crystal  space group  case  method  surface EA [eV]
Cs2H2SiP4O14  P-1  (001) surface, ending in O over Cs, from the bulk band edges  HSE06  0.59
Ca1 Mn1 Sn1  P4/nmm, no. 129  (001) surface, Ca termination above Sn, from the bulk band edges  r²SCAN  2.35